Computed values

r2SCAN gives monoclinic Y8C3O2 (space group C2/m) an elastic constant C44 of 43.4 GPa, an elastic constant C55 of 40.1 GPa, an elastic constant C66 of 64.0 GPa, an elastic constant C15 of 7.2 GPa, an elastic constant C25 of -13.6 GPa and an elastic constant C35 of -1.6 GPa.
HSE06 gives a Cr substitutional on Te (CrTe) in monoclinic Ge(TeO3)2 (space group P21/c) a trap level Et − Ev (2+/+) of 0.73 eV, a trap depth Ec − Et (2+/+) of 4.65 eV, a trap level Et − Ev (+/0) of 1.90 eV, a donor ionization energy (+/0) of 3.48 eV, an acceptor ionization energy (0/-) of 2.37 eV and a trap depth Ec − Et (0/-) of 3.01 eV.